{"compound": "Al₂NiRu₄W", "space_group": "R3̄m", "system": "-1.2% biaxial strain in the (10-10) plane", "method": "PBEsol+DMFT", "max. long-lived d moment (PM state) [μ_B]": 0.227, "largest instantaneous d-shell moment m_inst [μ_B]": 1.465, "quasiparticle mass enhancement": 1.336}